DFT results

AuRu(PO$_{4}$)$_{2}$ (P$\bar{1}$); r2SCAN; log moment slope with log volume -0.03; hydrostatic bulk modulus 49.8 GPa